1. ZnIn2O4 [Pnma, orthorhombic], at 300 K: r2SCAN cutoff frequency for 50% of the phonon heat transport 57 1/cm, cutoff frequency for 90% of the phonon heat transport 162 1/cm
2. CoCu3Ti3Al [C222]: PBEsol V/N 13.4 Å³ per atom
3. MoIr2Co [Cmcm, orthorhombic], +0.75% biaxial strain in the (001) plane: PET-OMAD-S (machine-learned potential) elastic strain energy 2.811 meV atom⁻¹, mean in-plane stress (negative in compression) 4.409 GPa
4. Ca2Sc2Sb2O [I4/mmm]: r2SCAN main component V_zz of the EFG tensor at O 1.68 ×10²¹ V/m², asymmetry parameter of the electric field gradient at O 0.33, abs(C_Q) for O 1.04 MHz, O NQR frequency ν_NQR (highest line) 0.305 MHz
5. Sr4Rh2TiO9 [P321, trigonal]: r2SCAN elastic stiffness C11 186 GPa, elastic stiffness C12 70.8 GPa, elastic stiffness C13 72.3 GPa, elastic stiffness C33 257 GPa, elastic stiffness C44 47.9 GPa, elastic stiffness C14 6.9 GPa
6. SrCaZnGeS5 [Pbca, orthorhombic]: r2SCAN total magnetic moment per atom 0.00 μ_B/atom
7. LaMg2Pd [Cmcm]: r2SCAN superconducting gap Δ 0.029 meV, London magnetic penetration depth 73 nm, superconducting coherence length 2100 nm, electronic specific heat coefficient γ including electron-phonon enhancement 7.6 mJ/(K² mol of formula units), total DOS at the Fermi level (both spins) 0.57 per eV per atom, Drude plasma frequency 3.2 eV
8. BeSiSb2 [I-42d, tetragonal]: r2SCAN theoretical minimum vertical band gap 1.050 eV
9. HfVInC [P63mc]: r2SCAN lightness (L*) 78, CIE a* -2, color parameter b* 7, metric chroma C*_ab 7
10. ScVO2(SeO3)2 [P21/c]: HSE06 high-frequency dielectric constant ε_∞ 3.62, index of refraction (n) 1.90, linear birefringence 0.093, R (below E_g) 0.097, electronic dipole polarizability 18.1 Å³ per formula unit
11. CaCd(AsO4)(OH) [C2/c, monoclinic]: HSE06 theoretical E_g^dir 4.54 eV
12. KLiPb2Br6 [R3, rhombohedral]: HSE06 theoretical band gap 3.63 eV